[N12] TaVIr2O8 (Immm): cell volume (Z = 2) = 254.1 Å³
[r²SCAN+rVV10] C16H14IN3S2 (P1): unit cell volume (Z = 1) = 399.4 Å³, volume per atom = 11.10 Å³
[PET-OMat (a learned potential that was trained on PBE), at its own relaxed structure and not DFT's] L12 PdAu3: cell volume V (Z = 1) = 68.80 Å³
[GFN1-xTB (tight binding)] Ge2Sn (I-4m2): volume of the conventional unit cell = 321.6 Å³, number of formula units Z = 4
[hybrid DFT (HSE06)] Ni6SnPb (Cmmm): volume of the unit cell (Z = 2) = 206.0 Å³, volume per atom = 12.88 Å³
[DFT (r2SCAN)] LaPrAl2O6 (I-42m): unit cell volume = 216.4 Å³, number of formula units Z = 2
[DFT (LDA)] B2 SrCd: unit cell volume (Z = 1) = 59.41 Å³
[DFT (r2SCAN)] ε-tricopper antimonide: unit cell volume = 116.6 Å³, number of formula units Z = 2
[PET-OMat-S (machine-learned potential)] Ni3Zn2Sn (P-3m1): cell volume = 79.83 Å³, number of formula units Z = 1
[revTPSS] Sn3Ge2C3 (R3m): unit cell volume (hexagonal axes, Z = 3) = 427.7 Å³
[hybrid DFT (HSE06)] Rh2CuGa (Fm-3m): cell volume (16 atoms) = 209.4 Å³
[vdW-DF] LaAg5 (F-43m): volume of the unit cell = 534.0 Å³, number of atoms in the cell = 24
[HSE06+D3(BJ)] C5H4N2O3S2 (P-1): conventional cell volume (32 atoms) = 351.6 Å³
[r²SCAN+U] brannerite-type ZnV2O6 (C2/m): cell volume = 199.8 Å³, number of atoms in the cell = 18
[rev-vdW-DF2] Sn2ZnO3 (P4/nmm): cell volume (12 atoms) = 207.9 Å³, volume per atom = 17.33 Å³
[hybrid DFT (HSE06)] Ag2Al2SeS3 (C2): volume of the unit cell (16 atoms) = 355.1 Å³